Calculated properties

As measured, Sr(NO3)2 (Pa-3) has a formation enthalpy of -975.6 kJ/mol (298 K). When Sr(NO3)2 in Pa-3 is calculated with DFT-r2SCAN, the formation energy is -1.17 eV per atom.
We ran DFT-r2SCAN on YMg$_{7}$Ni$_{5}$ in Imm2, orthorhombic and found that its formation energy is -0.11 eV per atom.